Sc4BiSb3S4 [I4mm] / DFT-HSE06 / conventional cell volume (24 atoms): 545.3 Å³
ordered Cs0.5Rb0.5LiTe [P4mm, no. 99] / r²SCAN+D3(BJ)-ATM / cell volume: 200.5 Å³ / number of atoms in the cell: 6
Sr2AlBiO6 [Fm-3m, no. 225] / DFT-PBE / conventional cell volume: 520.8 Å³ / number of atoms in the cell: 40
Mn2Fe2N [P4/mmm, no. 123] / HISS / volume of the conventional unit cell (5 atoms): 63.09 Å³
NaFeCr2O8 [C2/m, no. 12] / DFT-HSE06 / volume of the unit cell: 331.0 Å³ / number of formula units Z: 2 / volume per atom: 13.79 Å³
Pt6Mn5Al [C2/m] / DFT-r2SCAN (remark: not the ground state) / cell volume V (24 atoms): 363.1 Å³ / volume per atom: 15.13 Å³
HfTi2N [Cmmm, no. 65] / mBEEF / volume of the unit cell: 116.2 Å³ / number of formula units Z: 2
TlCu4Ga3Cl16 [C222, no. 21] / PBE0 / cell volume (Z = 2): 1346 Å³ / volume per atom: 28.05 Å³
Tb2GeH3 [Cmcm] / DFT-r2SCAN / volume of the unit cell (Z = 4): 332.9 Å³ / volume per atom: 13.87 Å³
Pt4Bi3Sb5 [R3, no. 146] / PET-OMat-S (machine-learned potential) / unit cell volume (hexagonal axes, Z = 3): 884.2 Å³ / volume per atom: 24.56 Å³
ordered ZnSn0.5Si0.25Ge0.25O3 [R3, no. 146] / DFT-r2SCAN / unit-cell volume (hexagonal axes, 60 atoms): 604.3 Å³
Al3P2As [Imm2, no. 44] / MS0 / cell volume V: 256.7 Å³ / number of atoms in the cell: 12 / volume per atom: 21.39 Å³
TlPtF3 [Pm-3m, no. 221] / DFT-PBEsol / volume of the conventional unit cell: 80.36 Å³ / number of formula units Z: 1
Ti2W5 [Fmmm, no. 69] / BLYP / volume of the unit cell: 469.4 Å³ / number of formula units Z: 4 / volume per atom: 16.76 Å³
ZrMnGa2 [P4/mmm, no. 123] / DFT-r2SCAN / unit-cell volume (Z = 1): 67.48 Å³
Zn2ScAl3O8 [R-3m, no. 166] / DFT-r2SCAN / unit cell volume (hexagonal axes, Z = 3): 420.5 Å³
Bi7SbTe12 [Pm] / PET-OMAD-S+D3(BJ) (machine-learned potential) / unit cell volume (20 atoms): 612.2 Å³
Cu2Ag [P-3m1] / DFT-r2SCAN / conventional cell volume (Z = 2): 80.91 Å³
Pb2TiNbO6 [Pmm2] / DFT-PBEsol / unit-cell volume (Z = 1): 126.8 Å³ / volume per atom: 12.68 Å³
InGa3Sb4 [Cm, no. 8] / DFT-PBEsol / cell volume: 480.1 Å³ / number of formula units Z: 2 / volume per atom: 30.00 Å³
CaAl2C2 [I4/mmm] / DFT-r2SCAN / cell volume (10 atoms): 136.2 Å³
CsHg [P-1, no. 2] / MACE-MPA-0 (machine-learned potential) / unit cell volume (Z = 4): 416.4 Å³
LiHgAl3Si3O12 [P63, no. 173] / DFT-r2SCAN / unit cell volume (40 atoms): 558.0 Å³
SrAuP [P63/mmc] / r²SCAN+rVV10 / unit cell volume: 136.6 Å³ / number of atoms in the cell: 6 / volume per atom: 22.76 Å³